{"compound": "trigonal HfZrS2Te2", "space_group": "No. 164", "system": "(0001)-plane biaxial strain: +1.5%", "method": "r2SCAN+rVV10", "DOS within ~0.2 eV of EF [states/eV per atom]": 0.275, "average in-plane stress (tensile positive) [GPa]": 1.631}